Simulation summary

Q: What does r2SCAN+U give for ZnNi₂Co₂O₅ (I4/mmm)?
A: The cell volume V is 189.4 Å³ and the number of atoms in the cell is 20.